DFT results

Calculations on Rh2 Ta1 (C2/m) with r2SCAN yield a volume of the conventional unit cell (Z = 2) of 90.73 Å³ and a volume per atom of 15.12 Å³.
With PBE, we obtain for ZnSnO2 (Pm) a unit cell volume (4 atoms) of 62.80 Å³ and a volume per atom of 15.70 Å³.
With r2SCAN, we obtain for As3 In4 P1 (C2/m) a unit cell volume (16 atoms) of 358.4 Å³.
Calculations on Ac1 Ni1 Si1 (P4/nmm) with r²SCAN+rVV10 yield a volume of the conventional unit cell of 130.6 Å³ and a number of formula units Z of 2.
Calculations on NiPt (R-3m) with LDA yield a cell volume (hexagonal axes) of 76.44 Å³ and a number of atoms in the cell of 6.
With PET-OMat-S (machine-learned potential), we obtain for Fe5 Ni1 Te6 (P3̄m1) a unit-cell volume (Z = 1) of 219.2 Å³.
With r²SCAN+rVV10, we obtain for indium antimonide (P3̄m1) a volume of the unit cell of 132.6 Å³ and a number of formula units Z of 2.
Calculations on Ba1 Pb6 Pd2 Sr1 (Amm2) with HSE06 yield a unit-cell volume of 591.9 Å³ and a number of formula units Z of 2.
With PBEsol, we obtain for C14 Laves phase ScTc₂ (P6₃/mmc) a cell volume V of 197.2 Å³ and a number of formula units Z of 4.
Calculations on Ge3 Si7 V1 W4 (Cm) with PBEsol yield a cell volume (Z = 2) of 410.0 Å³ and a volume per atom of 13.67 Å³.
With PBE+U, we obtain for Li1 O7 Sc1 V2 (C2) a unit cell volume of 296.8 Å³ and a number of atoms in the cell of 22.
With PET-OMat-S (machine-learned potential), we obtain for Pd2Zn3 (P4/mmm) a volume of the unit cell of 145.9 Å³, a number of formula units Z of 2 and a volume per atom of 14.59 Å³.
Calculations on O6 Pu1 Ru1 Sr1 (P3̄1c) with r2SCAN yield a cell volume V of 270.9 Å³ and a number of formula units Z of 2.
With HSE06, we obtain for SrCa5O6 (C2/m) a cell volume V of 344.7 Å³, a number of atoms in the cell of 24 and a volume per atom of 14.36 Å³.
With LDA, we obtain for Al1 Ca2 Ga3 Zn4 (C222) a unit cell volume of 356.2 Å³ and a number of formula units Z of 2.
With SevenNet-0 (machine-learned potential), we obtain for K1 Mo3 Te3 (P6₃/m) a conventional cell volume of 401.5 Å³ and a number of atoms in the cell of 14.
With PBE, we obtain for Cu1 K1 O3 Y1 (Imm2) a cell volume V (Z = 2) of 167.1 Å³ and a volume per atom of 13.92 Å³.
Calculations on Ge3 Pb4 Si1 (P3m1) with r2SCAN yield a unit cell volume (8 atoms) of 250.7 Å³.
With SevenNet-0 (machine-learned potential), we obtain for Ca1 N1 O1 Y1 (P4/mmm) a conventional cell volume of 57.56 Å³ and a number of formula units Z of 1.
With r2SCAN, we obtain for Ni1 Pt2 Y1 (R3̄m) a volume of the unit cell (hexagonal axes, 36 atoms) of 611.6 Å³ and a volume per atom of 16.99 Å³.
Calculations on TaMn6Ir6 (Cmmm) with r2SCAN yield a cell volume V of 745.2 Å³ and a number of formula units Z of 4.
Calculations on hexagonal Ag2O (P-3m1) with r2SCAN yield a unit cell volume (3 atoms) of 42.72 Å³ and a volume per atom of 14.24 Å³.
Calculations on D019 lanthanum trialuminide with HSE06 yield a unit cell volume of 177.0 Å³ and a number of formula units Z of 2.
Calculations on Al1 Fe1 Pt2 (Pmmn) with r2SCAN yield a unit cell volume of 113.8 Å³ and a number of atoms in the cell of 8.